Calculated properties

Task: estimate the GGA-PBEsol result for Mg₃BiI₃ (space group Pm, no. 6).
Answer: heat of formation -0.78 eV/atom

Q: What does PET-OMat-S (machine-learned potential) give for KAgCl₃ (space group R-3c, no. 167) (starting from the R-3c structure)?
A: The heat of formation is -1.21 eV/atom.

Task: estimate the r2SCAN+U result for GdMnGe2O7 (space group Cmme).
Answer: heat of formation -2.43 eV/atom

Q: What does GGA-PBEsol give for ordered MnAl₀.₅In₀.₂₅Ga₀.₂₅ (space group P4/mmm, no. 123) ((2,2) superlattice)?
A: The heat of formation is -0.07 eV/atom.

Task: estimate the r²SCAN result for SrHf₃N₄ (space group P6₃/mmc, no. 194).
Answer: heat of formation -1.76 eV/atom

Task: estimate the r²SCAN result for TiTa₂Nb₆ (space group C2/m, no. 12).
Answer: heat of formation 0.01 eV/atom

Q: What does r²SCAN give for TlAgF₄ (space group C2/c, no. 15)?
A: The heat of formation is -1.72 eV/atom.

Q: What does r²SCAN give for CaRuInGe₂ (space group P4/nmm, no. 129)?
A: The heat of formation is -0.37 eV/atom.

Task: estimate the r²SCAN result for Ba₃PdIn₃Sn₂ (space group P-62m, no. 189).
Answer: heat of formation -0.63 eV/atom

Q: What does HSE give for FeMn₃Pt₃ (space group P1, no. 1) (remark: doubtful: it includes the strain energy of another functional's geometry)?
A: The heat of formation is -0.28 eV/atom.

Q: What does BEEF-vdW give for Hg3ZnTe4 (space group Amm2)?
A: The heat of formation is -0.13 eV/atom.

Task: estimate the PET-OMat-S (machine-learned potential) result for MgAgAlTe₃ (space group Cm, no. 8).
Answer: heat of formation -0.52 eV/atom

Q: What does MACE-MPA-0 (machine-learned potential) give for ordered Sc₀.₂In₀.₆Ga₀.₂N (space group Imm2, no. 44)?
A: The heat of formation is -0.36 eV/atom.

Q: What does SCAN give for cadmium metasilicate (CdSiO₃) (space group R-3, no. 148) (remark: doubtful: it includes the strain energy of another functional's geometry)?
A: The heat of formation is -2.26 eV/atom.
Experimentally, CdSiO3 (phase not stated) has a formation enthalpy of -1189 kJ/mol (298 K).

Task: estimate the r2SCAN+rVV10 result for AgBi2GaO5 (space group P21).
Answer: heat of formation -1.29 eV/atom

Q: What does HSE give for HfTi₂Au (space group P4/mmm, no. 123)?
A: The heat of formation is -0.20 eV/atom.

Q: What does r²SCAN give for La3CuO3Se2 (space group P4/nmm)?
A: The heat of formation is -2.87 eV/atom.

Q: What does r2SCAN+rVV10 give for KLaPaS₄ (space group Imma, no. 74)?
A: The heat of formation is -2.00 eV/atom.

Task: estimate the SCAN+rVV10 result for HgGeF₆ (space group R-3, no. 148).
Answer: heat of formation -2.26 eV/atom

Task: estimate the MACE-MPA-0 (machine-learned potential) result for ordered Nb₀.₇₅Ta₀.₂₅Co (space group P4/mmm, no. 123) (remark: doubtful: it relaxed to a cell whose proportions differ from the given one's by over 8%).
Answer: heat of formation -0.05 eV/atom

Q: What does r2SCAN+U give for Bi₂ScCrO₆ (space group P2₁/c, no. 14)?
A: The heat of formation is -2.23 eV/atom.

Q: What does rVV10 give for Zn₇SeTe₆ (space group R3m, no. 160) (remark: doubtful: it includes the strain energy of another functional's geometry)?
A: The heat of formation is -0.45 eV/atom.

Task: estimate the r2SCAN+rVV10 result for Mg3Al4As6S8Br2 (space group P-3m1).
Answer: heat of formation -1.05 eV/atom

Q: What does r²SCAN give for Nb4CoP (space group P4/mcc)?
A: The heat of formation is -0.46 eV/atom.

Task: estimate the BLYP result for CrF2 (space group P21/c).
Answer: heat of formation -2.42 eV/atom
Experimentally, CrF2 (P21/c) has a formation enthalpy of -778 kJ/mol (298 K).

Task: estimate the r2SCAN+rVV10 result for NaLi₂CuBr₄ (space group I-42m, no. 121).
Answer: heat of formation -1.34 eV/atom

Q: What does r2SCAN+rVV10 give for KMnPu₂Se₄ (space group Cmcm, no. 63)?
A: The heat of formation is -1.62 eV/atom.

Q: What does r²SCAN give for TlAgHfSeS2 (space group P21/m)?
A: The heat of formation is -1.04 eV/atom.

Task: estimate the r²SCAN result for ScFeRh4Ga2 (space group P4/mmm).
Answer: heat of formation -0.80 eV/atom

Task: estimate the r2SCAN+U result for RbPuF₅ (space group P-1, no. 2).
Answer: heat of formation -3.69 eV/atom

Q: What does r²SCAN give for La₆Au₂C (space group P2₁/c, no. 14)?
A: The heat of formation is -0.49 eV/atom.

Q: What does GGA-PBE give for strontianite (strontium carbonate)?
A: The heat of formation is -2.29 eV/atom.
Experimentally, SrCO3 (Pnma) has a formation enthalpy of -1220.1 kJ/mol (298 K).